Simulation summary

- monoclinic HfO2 (space group P21/c), Mg on Hf's site next to N on O's site: PBE0 metastable (3-/2-) defect level above the top of the valence band 2.95 eV